crystal  symmetry  method  result
orthorhombic nitrogen sesquioxide  P2_12_12_1  r2SCAN+rVV10  bulk over shear modulus 2.20; longitudinal sound speed 2.95 km/s; transverse sound speed 1.57 km/s; mean sound speed 1.75 km/s; Debye temperature 221 K; minimum lattice thermal conductivity 0.61 W/(m K)
orthorhombic B4Mo3Ti  Amm2  DFT (r2SCAN)  absorption of a small sphere in water (400 to 700 nm) 14 μm²/μm³; absorption of a small sphere in water (700 to 1350 nm) 4.8 μm²/μm³